Simulation summary

[r²SCAN] WRu7 [P-6m2]: unit cell volume (Z = 1) = 110.2 Å³
[GGA-PBEsol] Ba2SrO3 [Immm]: unit cell volume (12 atoms) = 232.7 Å³
[r²SCAN] In4GaBSb6 [C222]: cell volume (24 atoms) = 740.8 Å³
[r²SCAN+rVV10] Cs2HgPdBr6 [I4/mmm]: cell volume = 664.4 Å³, number of atoms in the cell = 20
[GGA-PBEsol] face-centered cubic Pb: unit cell volume (4 atoms) = 120.4 Å³
[r²SCAN] TaNi3 [Pmmn]: cell volume V = 95.91 Å³, number of formula units Z = 2
[r²SCAN] CdHgS2 [I-42d]: cell volume V = 411.3 Å³, number of formula units Z = 4, volume per atom = 25.70 Å³
[HSEsol] MgLaCu2Al [I-4m2]: cell volume = 196.0 Å³, number of atoms in the cell = 10
[GGA-PBEsol] ordered W0.5Mo0.5N [P63/mmc]: volume of the unit cell = 79.12 Å³, number of atoms in the cell = 8, volume per atom = 9.890 Å³
[r²SCAN+rVV10] HgBeTe2 [P-4m2]: unit cell volume = 112.2 Å³, number of atoms in the cell = 4, volume per atom = 28.05 Å³
[MACE-MPA-0 (machine-learned potential)] In2BiO5 [C2/c]: volume of the unit cell = 468.8 Å³, number of formula units Z = 4
[r²SCAN] Na5AuBrCl3 [Cm]: unit cell volume = 471.9 Å³, number of formula units Z = 2
[SevenNet-0 (machine-learned potential)] Cs2PdHgICl5 [I4mm]: unit cell volume (20 atoms) = 699.2 Å³
[r²SCAN] Zr2Ag [I4/mmm]: volume of the conventional unit cell = 127.9 Å³, number of formula units Z = 2, volume per atom = 21.31 Å³
[r²SCAN] Ba2ZnGeO5 [Pmm2]: volume of the conventional unit cell (9 atoms) = 140.4 Å³
[GGA-PBEsol] InSn [Pm-3m]: unit cell volume = 52.27 Å³, number of atoms in the cell = 2
[r²SCAN] Fe5Ni7 [P4/mmm]: unit cell volume = 132.5 Å³, number of atoms in the cell = 12
[r²SCAN] RhAl [P213]: volume of the unit cell = 109.8 Å³, number of atoms in the cell = 8
[GGA-PBEsol] TiW3 [Immm]: cell volume = 124.4 Å³, number of atoms in the cell = 8
[r²SCAN] C-type Y2O3: unit cell volume = 1195 Å³, number of formula units Z = 16
[r²SCAN+U+rVV10] RbNiWCl6 [Pmma]: unit-cell volume (Z = 2) = 499.0 Å³
[r²SCAN] oxyapatite (Ca10O(PO4)6): cell volume V (41 atoms) = 530.5 Å³
[MACE-MPA-0 (machine-learned potential)] ZnRuAs2 [R3m]: unit cell volume (hexagonal axes) = 264.0 Å³, number of atoms in the cell = 12, volume per atom = 22.00 Å³
[r²SCAN] ScCu4Ag [F-43m]: unit cell volume = 332.6 Å³, number of formula units Z = 4, volume per atom = 13.86 Å³
[r²SCAN+rVV10] tetragonal K2SnCl6: unit cell volume (Z = 2) = 483.1 Å³
[GGA-PBEsol] ordered In2CS0.5Te0.25Se0.25 [Imm2]: unit-cell volume (32 atoms) = 567.0 Å³
[r²SCAN+rVV10] In2AlSb3 [I-4m2]: conventional cell volume (12 atoms) = 392.3 Å³
[r²SCAN] KBa4B3N6 [R-3m]: unit cell volume (hexagonal axes, 42 atoms) = 805.6 Å³, volume per atom = 19.18 Å³
[r²SCAN] MgHg3SeSTe2 [Pm]: cell volume = 246.6 Å³, number of formula units Z = 1
[MACE-MPA-0 (machine-learned potential)] Ni2AgPb [Fm-3m]: cell volume (Z = 4) = 250.9 Å³, volume per atom = 15.68 Å³
[GGA-PBEsol] InAl3NAs3 [Pmm2]: cell volume = 158.9 Å³, number of atoms in the cell = 8
[AM05] Al5AsSb4 [R3m]: unit cell volume (hexagonal axes) = 845.0 Å³, number of formula units Z = 3